## HfTi2 in P6/mmm, #191
r²SCAN results
cell volume: 57.57 Å³
number of atoms in the cell: 3
volume per atom: 19.19 Å³

## LiSrIrIn4 in P4/mmm, #123
r²SCAN results
cell volume: 170.4 Å³
number of atoms in the cell: 7
volume per atom: 24.34 Å³

## Li2Nb2Se3S in P3m1
PET-OMAD-S+D3(BJ) (machine-learned potential) results
cell volume: 129.1 Å³
number of formula units Z: 1

## InGeTe3 in P2_1/m, #11
PET-OMat-S (machine-learned potential) results
cell volume (10 atoms): 323.7 Å³
volume per atom: 32.37 Å³

## cesium hexafluorophosphate (CsPF6) in R-3m, #166
r2SCAN+rVV10 results
cell volume (hexagonal axes): 379.0 Å³
number of atoms in the cell: 24
volume per atom: 15.79 Å³

## InPbSb in P6_3mc, #186
TM results
cell volume: 180.5 Å³
number of atoms in the cell: 6

## Mg5Se2Te3 in Cm, #8
MACE-MPA-0+D3(BJ) (machine-learned potential) results
cell volume (20 atoms): 598.7 Å³

## KInO in R3m, #160
r2SCAN+rVV10 results
cell volume (hexagonal axes, Z = 3): 182.6 Å³